DFT results

Mg$_5$HfPt$_6$ in No. 65 by r2SCAN => Hf 5d projected DOS at the Fermi level (states/eV per Hf atom) 0.48, Pt 5d projected DOS at the Fermi level (states/eV per Pt atom) 0.12